Computed values

With MACE-MPA-0 (machine-learned potential), we obtain for Hg$_{3}$MgTe$_{4}$ (Pm, #6) a unit cell volume (8 atoms) of 291.7 Å³ and a volume per atom of 36.46 Å³.